Simulation summary

We ran r2SCAN+U+rVV10 shifted to the HSE06 gap on Al2TiI2Br6 (#12) and found that its optical absorption edge at 1 μm⁻¹ (direct transitions only) is 3.97 eV, its calculated absorption onset relative to the band gap is 0.99 eV, its optical absorption edge at 10 μm⁻¹ (direct transitions only) is 5.18 eV, its coefficient of direct absorption for 589 nm light is 0.00 per μm and its theoretical maximum power conversion efficiency of a 0.5 μm thick solar cell from direct absorption is 0.2 %.
We ran r2SCAN+rVV10 shifted to the HSE06 gap on CH3Br (#36) and found that its optical absorption edge at 1 μm⁻¹ (direct transitions only) is 6.06 eV, its calculated absorption onset relative to the band gap is 0.11 eV, its optical absorption edge at 10 μm⁻¹ (direct transitions only) is 6.52 eV, its coefficient of direct absorption for 589 nm light is 0.00 per μm and its theoretical maximum power conversion efficiency of a 0.5 μm thick solar cell from direct absorption is 0.0 %.
We ran r2SCAN+U+rVV10 shifted to the HSE06 gap on CsVCl3 (P63/mmc) and found that its optical absorption edge at 1 μm⁻¹ (direct transitions only) is 4.57 eV, its calculated absorption onset relative to the band gap is 0.21 eV, its optical absorption edge at 10 μm⁻¹ (direct transitions only) is 5.30 eV, its coefficient of direct absorption for 589 nm light is 0.00 per μm and its theoretical maximum power conversion efficiency of a 0.5 μm thick solar cell from direct absorption is 0.0 %.
When C6H18Mn2O16 (#2) is calculated with r2SCAN+U+rVV10 shifted to the HSE06 gap, the optical absorption edge at 1 μm⁻¹ (direct transitions only) is 5.08 eV, the calculated absorption onset relative to the band gap is 0.15 eV, the optical absorption edge at 10 μm⁻¹ (direct transitions only) is 6.42 eV, the coefficient of direct absorption for 589 nm light is 0.00 per μm and the theoretical maximum power conversion efficiency of a 0.5 μm thick solar cell from direct absorption is 0.0 %.
When Fr3OsH7 (francium osmium hydride) (#42) is calculated with r2SCAN shifted to the HSE06 gap, the optical absorption edge at 1 μm⁻¹ (direct transitions only) is 3.47 eV, the calculated absorption onset relative to the band gap is 0.51 eV, the optical absorption edge at 10 μm⁻¹ (direct transitions only) is 3.74 eV, the coefficient of direct absorption for 589 nm light is 0.00 per μm and the theoretical maximum power conversion efficiency of a 0.5 μm thick solar cell from direct absorption is 1.5 %.
When AlAsO3 (#148) is calculated with r2SCAN+rVV10 shifted to the HSE06 gap, the optical absorption edge at 1 μm⁻¹ (direct transitions only) is 5.70 eV, the calculated absorption onset relative to the band gap is 0.59 eV, the optical absorption edge at 10 μm⁻¹ (direct transitions only) is 5.73 eV, the coefficient of direct absorption for 589 nm light is 0.00 per μm and the theoretical maximum power conversion efficiency of a 0.5 μm thick solar cell from direct absorption is 0.0 %.
We ran r2SCAN shifted to the HSE06 gap on K5InO4 (potassium indium oxide) (#59) and found that its optical absorption edge at 1 μm⁻¹ (direct transitions only) is 3.46 eV, its calculated absorption onset relative to the band gap is 0.22 eV, its optical absorption edge at 10 μm⁻¹ (direct transitions only) is 3.94 eV, its coefficient of direct absorption for 589 nm light is 0.00 per μm and its theoretical maximum power conversion efficiency of a 0.5 μm thick solar cell from direct absorption is 1.4 %.
When FeScO3 (P63/mmc) is calculated with r2SCAN+U shifted to the HSE06 gap, the optical absorption edge at 1 μm⁻¹ (direct transitions only) is 3.20 eV, the calculated absorption onset relative to the band gap is 0.16 eV, the optical absorption edge at 10 μm⁻¹ (direct transitions only) is 4.38 eV, the coefficient of direct absorption for 589 nm light is 0.00 per μm and the theoretical maximum power conversion efficiency of a 0.5 μm thick solar cell from direct absorption is 2.6 %.